formula & space group & theory & remark & result \\
\hline
Mn$_{3}$SeO$_{8}$ & P2, #3 & PBEsol & not the ground state & unit cell volume 114.8 Å³; number of formula units Z 1 \\
Ir$_{2}$B & P2$_{1}$/m, #11 & r2SCAN & - & unit-cell volume (6 atoms) 74.28 Å³ \\
DyScP$_{2}$ & R-3m, #166 & r2SCAN & - & unit cell volume (hexagonal axes) 248.8 Å³; number of atoms in the cell 12; volume per atom 20.73 Å³ \\
K2GeAs2 & Ibam & HSE06 & - & unit cell volume 624.0 Å³; number of formula units Z 4; volume per atom 31.20 Å³ \\
Zn$_{2}$Sn$_{2}$C$_{3}$ & R3m, #160 & PBE & - & conventional cell volume (hexagonal axes, 21 atoms) 317.2 Å³ \\
BaSnF6 & R-3 & r²SCAN+rVV10 & - & volume of the unit cell (hexagonal axes) 341.3 Å³; number of atoms in the cell 24; volume per atom 14.22 Å³ \\
LaAg2Sn2 & I4/mmm & PBEsol & - & unit cell volume 237.9 Å³; number of formula units Z 2; volume per atom 23.79 Å³ \\
MoW7 & P4/mmm & MS-PBEl & - & unit cell volume 126.0 Å³; number of atoms in the cell 8 \\
Ti2N2S & Cmc21 & PBE & - & unit-cell volume 370.6 Å³; number of formula units Z 4 \\
Sc$_{8}$Cd$_{3}$Ag & C2/m, #12 & PBEsol & - & unit-cell volume (Z = 2) 524.3 Å³ \\
GaAl$_{2}$N$_{3}$ & P3m1, #156 & PBE & - & conventional cell volume (Z = 1) 67.25 Å³ \\
Mg$_{2}$SCl$_{2}$ & P-3m1, #164 & r²SCAN+rVV10 & - & unit-cell volume 101.5 Å³; number of atoms in the cell 5; volume per atom 20.30 Å³ \\
ScN & P6$_{3}$/mmc, #194 & vdW-DF-cx & - & volume of the unit cell 53.17 Å³; number of atoms in the cell 4; volume per atom 13.29 Å³ \\
AgZnGaS$_{3}$ & I-42d, #122 & r2SCAN & - & conventional cell volume (Z = 8) 999.8 Å³; volume per atom 20.83 Å³ \\
Na$_{3}$YV$_{2}$O$_{8}$ & P-3m1, #164 & r²SCAN+rVV10 & - & volume of the unit cell (Z = 1) 199.6 Å³ \\
NaNbS$_{2}$ & P6$_{3}$/mmc, #194 & r²SCAN+rVV10 & - & cell volume V 141.4 Å³; number of formula units Z 2 \\
CdZnSeTe & R3m, #160 & Stillinger-Weber (force field) & - & unit-cell volume (hexagonal axes) 336.9 Å³; number of formula units Z 3; volume per atom 28.07 Å³ \\
Dy$_{10}$Gd$_{3}$Rh$_{4}$Cu$_{7}$ & R3m, #160 & PBE+U & - & unit cell volume (hexagonal axes) 1652 Å³; number of atoms in the cell 72 \\
ordered AlSb$_{0.8}$As$_{0.2}$ & R-3m, #166 & HSE12s & - & unit cell volume (hexagonal axes) 663.2 Å³; number of atoms in the cell 30 \\
LaHfO$_{2}$(AsO$_{4}$) & P2$_{1}$/c, #14 & r²SCAN+rVV10 & - & volume of the conventional unit cell 474.5 Å³; number of formula units Z 4 \\
Au & Im-3m, #229 & EAM (force field) & - & unit cell volume (2 atoms) 33.41 Å³ \\
Mg$_{3}$PtPd & Cmcm, #63 & PET-MAD-S 1.6 (machine-learned potential) & - & unit cell volume 333.1 Å³; number of atoms in the cell 20; volume per atom 16.66 Å³ \\
Cs$_{2}$Mn$_{3}$N$_{2}$Se & P6/mmm, #191 & PBE & not the ground state; doubtful & unit cell volume 262.6 Å³; number of atoms in the cell 8 \\
orthorhombic La2TiZnBiAsO2 & I212121 & r2SCAN & - & unit cell volume 668.0 Å³; number of formula units Z 4 \\
Cu$_{2}$CoSbO$_{5}$ & C2, #5 & r²SCAN+U+rVV10 & - & volume of the unit cell (Z = 12) 1229 Å³ \\
CsCl-type RuSi & - & r2SCAN & - & cell volume (Z = 1) 24.74 Å³ \\
NiMnSiO$_{4}$ & Pnma, #62 & HSE06 & - & cell volume (28 atoms) 306.3 Å³ \\
K$_{4}$GdNp$_{3}$O$_{12}$ & C2/m, #12 & r²SCAN+U & - & unit cell volume 629.2 Å³; number of atoms in the cell 40 \\
Na$_{3}$PtO$_{2}$ & P4$_{2}$/mnm, #136 & PBE & - & unit-cell volume (Z = 2) 206.5 Å³ \\
V$_{2}$H & P4$_{2}$/nmc, #137 & r2SCAN & - & cell volume (Z = 2) 58.32 Å³ \\
CrFe$_{3}$O$_{6}$ & R3, #146 & PBE & - & volume of the unit cell (hexagonal axes) 301.1 Å³; number of formula units Z 3 \\
KCo$_{2}$Se$_{3}$ & Cmcm, #63 & r²SCANh & - & unit-cell volume 605.0 Å³; number of atoms in the cell 24; volume per atom 25.21 Å³ \\